Computed values

crystal & symmetry & case & theory & remark & result \\
\hline
tetragonal AuAlS$_{2}$ & I4/mcm & - & AM05 & - & lowest zone-center optical phonon frequency (negative if imaginary) -195.4 cm⁻¹ \\
monoclinic Cu$_{2}$CdSnTe$_{3}$Se & Cm & - & r2SCAN+rVV10 & - & effective mass of electrons at an angle of 20° to the crystallographic a axis 0.17 m_0; electron effective mass along b 0.17 m_0; electron mass 20° off the ab-plane normal 0.21 m_0 \\
a-Hf$_{33.33}$O$_{66.67}$ & - & N at an interstitial site ($\mathrm{N_{i}}$), average over sites & HSE06 hybrid DFT & this method failed its lab check; a learned potential made the glass & (1+/0) thermodynamic transition level above the valence band edge 2.52 eV; (1+/0) thermodynamic transition level below the conduction band edge 3.10 eV; (0/1−) thermodynamic transition level above the valence band edge 2.47 eV; (0/1−) thermodynamic transition level below the conduction band edge 3.15 eV; (1−/2−) thermodynamic transition level above the valence band edge 3.48 eV; (1−/2−) thermodynamic transition level below the conduction band edge 2.14 eV \\
Ni3Sn-type MoRh$_{3}$ & - & 600 K & r2SCAN meta-GGA & metallic, and in good metals electrons carry most of the heat; by r2SCAN, their part is 37 W/(m K) at 300 K; the lattice part leaves out scattering by electrons, so may be too high & κ$_{L}$ 8.6 W/(m·K); monoisotopic lattice thermal conductivity 9.0 W/(m·K); lattice contribution to the thermal conductivity with 100 nm grains 7.3 W/(m·K); phononic thermal diffusivity 2.9 mm²/s; isochoric heat capacity per unit volume 2.91 MJ/(m³ K); heat-capacity-weighted anharmonic linewidth (% of frequency) 0.83 \\